Formula, Symmetry, Functional, Unit cell volume (5 atoms) [Å³], Volume per atom [Å³]
V3AuC, Pm-3m, r2SCAN, 64.60, 12.92